Simulation summary

Calculations on YPS (space group #62) (at 300 kelvin) with r2SCAN yield a median MFP of heat-carrying phonons of 26 nm, a thermal-conductivity-weighted median phonon group velocity of 3.0 km/s and a median lifetime of the phonons responsible for heat conduction of 8.2 ps.
Calculations on C8H10BrNO (space group P-1) with r²SCAN+rVV10 (remark: without LO-TO splitting) yield an ω_max(Γ) of 3242 cm-1.
Calculations on holes in Ta3O7F (space group #65) with r²SCAN with spin–orbit coupling yield a thermoelectric power (TEP) at 600 K with doping of 1e+18 per cubic centimetre of 762 uV/K, a thermoelectric power (TEP) at 600 K with doping of 1e+19 per cubic centimetre of 563 uV/K, a thermoelectric power (TEP) at 600 K with doping of 1e+20 per cubic centimetre of 365 uV/K and a thermoelectric power (TEP) at 600 K with doping of 1e+21 per cubic centimetre of 171 uV/K.
With r2SCAN, we obtain for the (011) facet of TaSr2TlO6 (space group #14) a surface energy of 1.23 J m⁻².
Calculations on GaAlCu2O4 (space group #10) (1:1 superlattice) with AM05 (remark: doubtful) yield a hole effective mass (harmonic mean over directions) of 1.155 m_0.
Calculations on InScS3 (space group #36) with HSE06 yield a static relative permittivity of 10.1.
Calculations on TaNa3S4 (space group #215) with PBEsol yield a static relative permittivity of 3.2.
With r2SCAN, we obtain for FeMn (space group #164) a volume-normalized absorption cross section of a small nanosphere in water (400–700 nm) of 15 μm²/μm³ and a volume-normalized absorption cross section of a small nanosphere in water (700–1350 nm) of 5.3 μm²/μm³.
With r²SCAN+rVV10 shifted to the HSE06 gap, we obtain for HgRb2TeS (space group #11) a n(0) of 2.24, an optical dielectric constant of 5.02, an optical constant n at 589 nm of 2.60, a long-wavelength Δn of 0.646, a double refraction for 589 nm light of 1.250 and a direct absorption edge (α = 1 μm⁻¹) of 1.76 eV.
With r²SCAN with spin–orbit coupling, we obtain for Ca2CrO7P (space group #8) a total spin magnetisation (μ₀M_spin) of 0.08 T.
Calculations on C15 Os2La with r2SCAN yield a Fermi-level DOS projected onto La 5d orbitals (per eV per La atom) of 0.26, a Fermi-level DOS projected onto La 4f orbitals (per eV per La atom) of 0.11 and a Fermi-level DOS projected onto Os 5d orbitals (per eV per Os atom) of 1.33.
With r2SCAN, we obtain for Ag2Ba3Si2 (space group #12) a shear modulus μ of 14.6 GPa, a modulus of elasticity in tension of 38.2 GPa, a Poisson ratio of 0.30, a D_calc of 5.15 g/cm3, an incompressibility K of 31.2 GPa and a universal anisotropy factor A_U of 0.35.
Calculations on IrN2 (space group #14) (+2.4% strain along the [010] axis, no transverse cell relaxation) with SevenNet-l3i5 (machine-learned potential) (remark: without LO-TO splitting) yield an ω_max(Γ) of 770 cm-1.
Calculations on Zr3RhIr2Zn3 (space group P-62m) with r2SCAN yield a CIELAB lightness of 75, an a* value of 0.00, a yellowness (b*) of -6 and a C* value in CIELAB color space of 6.
Calculations on Al3Ga2As5 (space group #8) (at a pressure of 1 GPa) with r2SCAN yield a computed electronic band gap of 1.77 eV.
With PET-OMat-S (machine-learned potential), we obtain for La2CuAl (space group Pmm2) a formation energy per atom of -0.24 eV atom⁻¹.